Calculated properties

[DFT (r2SCAN)] MgCdO2 [R3m, rhombohedral]: mean electron mass = 0.26 electron masses
[r2SCAN+U] MgV8(PO4)12 [P1, triclinic]: mean electron mass = 24.00 electron masses
[r2SCAN+rVV10] NaTlBeCl4 [P21/m, monoclinic]: mean electron mass = 0.93 electron masses
[r2SCAN+rVV10] C13H15ClMoO3 [P-1, triclinic]: mean electron mass = 22.00 electron masses